DFT results

With HISS, we obtain for tetragonal LaNd2SnO in No. 123 (remark: doubtful: the cells may be in different spin or electronic states, so their differences needn't come from the stated change; another spin order may be lower) a magnetic moment of 6.87 μB/formula unit.
Calculations on tetragonal Y6Fe4AgAu in No. 139 with GAM (remark: another spin order may be lower) yield a magnetic moment of 8.51 μB/formula unit.
With r2SCAN, we obtain for tetragonal TiCrN2 in No. 123 (remark: other calculations of this phase find no net moment) a magnetic moment of 2.53 μB/formula unit.
Calculations on Fe4Co3Pt in R-3m with r2SCAN yield a magnetic moment of 18.52 μB/formula unit.
With r2SCAN, we obtain for Mn2Pd3Al in P4mm (remark: another spin order may be lower) a magnetic moment of 8.64 μB/formula unit.
Calculations on orthorhombic Cs3Mg2ZnBi3 in No. 59 with r2SCAN+rVV10 yield a magnetic moment of 0.00 μB/formula unit.
Calculations on rhombohedral molybdenum(III) oxide (Mo2O3) in No. 167 with r2SCAN+U yield a magnetic moment of 0.00 μB/formula unit.
With MS1, we obtain for rhombohedral NaNdSe2 in No. 166 (remark: other calculations of this phase find no net moment) a magnetic moment of 3.00 μB/formula unit.
Calculations on trigonal Rh3GaSb in No. 156 with r2SCAN yield a magnetic moment of 0.00 μB/formula unit.
Calculations on orthorhombic LiB4 in No. 71 with r2SCAN yield a magnetic moment of 0.00 μB/formula unit.
With r2SCAN, we obtain for tetragonal Mg3Zr4In13 in No. 83 a magnetic moment of 0.00 μB/formula unit.
Calculations on tetragonal Ti3Co2Cu in No. 123 with optB86b-vdW yield a magnetic moment of 0.00 μB/formula unit.